First-principles data

## Hg3SSeTe in Cc
BEEF-vdW results
unit cell volume: 779.1 Å³
number of atoms in the cell: 24

## B20 RuGe in P213
DFT-HSE06 results
unit cell volume (8 atoms): 112.5 Å³

## BiI6Sb in R3
PET-OMat-S+D3(BJ) (machine-learned potential) results
unit cell volume (hexagonal axes): 989.3 Å³
number of atoms in the cell: 24
volume per atom: 41.22 Å³

## yttrium nickel boride (Y2Ni6B) in Fm-3m
DFT-r2SCAN results
unit cell volume: 469.4 Å³
number of atoms in the cell: 36

## scandium indium nitride (ScInN2) in P4/mmm
DFT-r2SCAN results
volume of the conventional unit cell: 48.49 Å³
number of formula units Z: 1

## Ta3AlC4 in Cmmm
DFT-PBEsol results
unit-cell volume (16 atoms): 170.4 Å³
volume per atom: 10.65 Å³

## rutile SnO2 in P42/mnm
DFT-PBEsol results
unit cell volume: 73.28 Å³
number of atoms in the cell: 6
volume per atom: 12.21 Å³

## SrLaRu4As4 in C2/m
DFT-r2SCAN results
cell volume: 388.8 Å³
number of formula units Z: 2